r2SCAN gives MgTiSiO5 (Cc) a S_vib at 50 K of 4.8 J/(mol K), a S_vib at 100 K of 23.2 J/(mol K), a S_vib at 200 K of 74.4 J/(mol K), a S_vib at 298 K of 122.4 J/(mol K), a S_vib at 600 K of 233.6 J/(mol K) and a S_vib at 1000 K of 328.0 J/(mol K).
r2SCAN predicts that Mg₄Bi₂O₉ (No. 165) has a S_vib at 50 K of 12 J/(mol K), a S_vib at 100 K of 51 J/(mol K), a S_vib at 200 K of 158 J/(mol K), a S_vib at 298 K of 260 J/(mol K), a S_vib at 600 K of 484 J/(mol K) and a S_vib at 1000 K of 668 J/(mol K).
PBEsol+DMFT at 600 K with a fixed double counting gives CoIn4 (Im-3m) a magnetic-ion contribution to the states at the poorer edge of the DMFT gap (0 if there is no gap or a wide band sets it) of 0.00 % and an electronic heat capacity coefficient by DMFT of 14.45 mJ/(mol K²).
r2SCAN predicts that YLaBC₂ (No. 107) has an E above hull of 54 meV/atom, an atomization energy per atom of 6.36 eV atom⁻¹, a density of states at the Fermi level of 0.31 per eV per atom, a bare Sommerfeld coefficient of 3.70 mJ/(mol K²) and a density ρ of 5.47 g/cm3.